compound  space group  theory  average interband ε₂ between 800 and 2500 nm
Zr<sub>3</sub>RhIr<sub>2</sub>Ga<sub>3</sub>  No. 189  r2SCAN  28
Ru<sub>4</sub>InSn<sub>6</sub>  No. 121  r2SCAN  21